tetragonal As2 Na2 O1 V2 in I4/mmm, tetragonal | DFT (r2SCAN) | unit cell volume (Z = 2): 240.4 Å³ | volume per atom: 17.17 Å³
rhombohedral Ga4 P3 Sb1 in R3m, rhombohedral | DFT-PBEsol | unit cell volume (hexagonal axes): 529.5 Å³ | number of formula units Z: 3
cubic intermetallic Ti₃Bi in Pm3̄n, cubic | DFT (r2SCAN) | unit-cell volume (Z = 2): 149.8 Å³
tetragonal Cu1 In1 S4 Si1 in I4̄, tetragonal | hybrid DFT (HSE06) | unit cell volume: 308.6 Å³ | number of atoms in the cell: 14 | volume per atom: 22.04 Å³
cubic Hf₄N (hafnium nitride) in Pm3̄m, cubic | PET-OMat-S (machine-learned potential) | unit cell volume (5 atoms): 91.34 Å³ | volume per atom: 18.27 Å³
trigonal TiS₂ (titanium sulfide) in P3̄m1, trigonal | DFT (LDA) | conventional cell volume (3 atoms): 51.78 Å³
monoclinic B6 C8 Mg3 in C2/c, monoclinic | DFT (r2SCAN) | conventional cell volume: 639.2 Å³ | number of atoms in the cell: 68 | volume per atom: 9.400 Å³
Hf2B3C in Imm2 | hybrid DFT (HSE06) | unit cell volume (Z = 2): 114.6 Å³